Computed values

GGA-PBEsol predicts that Sc3Cu intermetallic [Pnma, #62] has a conventional cell volume (16 atoms) of 322.1 Å³.
r²SCAN gives rhombohedral potassium niobium oxide [R3m, #160] a volume of the conventional unit cell (hexagonal axes) of 195.2 Å³ and a number of atoms in the cell of 15.
GFN1-xTB (tight binding) predicts that B6P5Sb [Cm, #8] has a conventional cell volume (24 atoms) of 304.5 Å³ and a volume per atom of 12.69 Å³.
r2SCAN+rVV10 gives BiGaTiS5 [P-1] a volume of the conventional unit cell (Z = 2) of 368.5 Å³.
PET-OMAD-S (machine-learned potential) predicts that Ga2Al3P3Sb2 [R3m] has a volume of the conventional unit cell (hexagonal axes) of 703.2 Å³, a number of atoms in the cell of 30 and a volume per atom of 23.44 Å³.
LAK gives chalcopyrite CdGeAs2 [I-42d] a unit cell volume (Z = 4) of 428.9 Å³.
GGA-PBE predicts that the hafnium molybdenum nitride HfMo3N4 [Cmmm, #65] has a unit cell volume (16 atoms) of 168.9 Å³.
rev-vdW-DF2 gives the calcium bismuth bromide CaBi2Br2 [R-3m, #166] a volume of the conventional unit cell (hexagonal axes) of 540.8 Å³ and a number of formula units Z of 3.